Computed values

DFT-r2SCAN predicts that In [Im-3m] has a mean Bader charge on indium atoms of 0.00 e. r2SCAN+rVV10 gives Rb4HgAs2 [R-3m] a mean Bader charge on rubidium atoms of 0.73 e, a mean Bader charge on mercury atoms of -0.39 e and a mean Bader charge on arsenic atoms of -1.27 e. DFT-r2SCAN gives HfNb2Pd [P4mm] a mean Bader charge on hafnium atoms of 1.10 e, a mean Bader charge on niobium atoms of 0.11 e and a mean Bader charge on palladium atoms of -1.32 e. r2SCAN+U gives Rb4NaNi3F12 [Im-3m] a mean Bader charge on rubidium atoms of 0.90 e, a mean Bader charge on sodium atoms of 0.90 e, a mean Bader charge on nickel atoms of 1.57 e and a mean Bader charge on fluorine atoms of -0.77 e. r2SCAN+U predicts that Ba2InMoO6 [R-3m] has a mean Bader charge on barium atoms of 1.62 e, a mean Bader charge on indium atoms of 1.93 e, a mean Bader charge on molybdenum atoms of 2.62 e and a mean Bader charge on oxygen atoms of -1.30 e. DFT-r2SCAN predicts that Pb3Zn3WO6(PO4)2 [P321] has a mean Bader charge on lead atoms of 1.51 e, a mean Bader charge on zinc atoms of 1.39 e, a mean Bader charge on tungsten atoms of 3.16 e, a mean Bader charge on phosphorus atoms of 3.85 e and a mean Bader charge on oxygen atoms of -1.40 e. r2SCAN+rVV10 predicts that C4H2N3S2 [P-1] has a mean Bader charge on carbon atoms of 0.49 e, a mean Bader charge on hydrogen atoms of 0.11 e, a mean Bader charge on nitrogen atoms of -1.29 e and a mean Bader charge on sulfur atoms of 0.83 e. r2SCAN+rVV10 predicts that La4BiAsTe2 [P2/m] has a mean Bader charge on lanthanum atoms of 1.56 e, a mean Bader charge on bismuth atoms of -1.61 e, a mean Bader charge on arsenic atoms of -1.83 e and a mean Bader charge on tellurium atoms of -1.39 e. DFT-r2SCAN predicts that CeMgSi2 [I41/amd] has a mean Bader charge on cerium atoms of 1.38 e, a mean Bader charge on magnesium atoms of 1.37 e and a mean Bader charge on silicon atoms of -1.38 e. r2SCAN+rVV10 predicts that NbVS5 [P2_1/m] has a mean Bader charge on niobium atoms of 1.87 e, a mean Bader charge on vanadium atoms of 1.56 e and a mean Bader charge on sulfur atoms of -0.68 e. DFT-r2SCAN gives Sc2ZrNbO [P4/mmm] a mean Bader charge on scandium atoms of 1.32 e, a mean Bader charge on zirconium atoms of 0.72 e, a mean Bader charge on niobium atoms of -1.82 e and a mean Bader charge on oxygen atoms of -1.54 e. DFT-r2SCAN predicts that ScPdB4 [Pbam] has a mean Bader charge on scandium atoms of 1.72 e, a mean Bader charge on palladium atoms of -0.15 e and a mean Bader charge on boron atoms of -0.39 e. DFT-r2SCAN gives LaMgNiAl [Amm2] a mean Bader charge on lanthanum atoms of 1.10 e, a mean Bader charge on magnesium atoms of 1.34 e, a mean Bader charge on nickel atoms of -2.37 e and a mean Bader charge on aluminum atoms of -0.07 e. r2SCAN+rVV10 predicts that Fr8Sb2Te [Immm] has a mean Bader charge on francium atoms of 0.64 e, a mean Bader charge on antimony atoms of -1.83 e and a mean Bader charge on tellurium atoms of -1.46 e. DFT-r2SCAN predicts that Y7Rh2Pd2 [Imm2] has a mean Bader charge on yttrium atoms of 1.39 e, a mean Bader charge on rhodium atoms of -2.72 e and a mean Bader charge on palladium atoms of -2.16 e. DFT-r2SCAN predicts that Dy6CrSi2S14 [P1] has a mean Bader charge on dysprosium atoms of 1.98 e, a mean Bader charge on chromium atoms of 1.20 e, a mean Bader charge on silicon atoms of 2.72 e and a mean Bader charge on sulfur atoms of -1.32 e.